Calculated properties

According to r²SCAN+U shifted to the HSE06 gap, La2MnSbO7 (Imma) has a refractive index at 589 nm (along a) of 2.27, a refractive index at 589 nm (along b) of 2.12 and a refractive index at 589 nm (along c) of 2.16.